DFT results

compound; space group; theory; cell volume [Å³]; number of atoms in the cell
La2Pd2GeP; P-6m2; r2SCAN meta-GGA; 132.9; 6